Simulation summary

According to DFT (LDA), tetragonal NaGaTe2 in I-42d, No. 122 has a cell volume (Z = 4) of 515.0 Å³.
According to r²SCAN-L, monoclinic In3AlSb3As in Cm, No. 8 has a cell volume of 511.3 Å³ and a number of formula units Z of 2.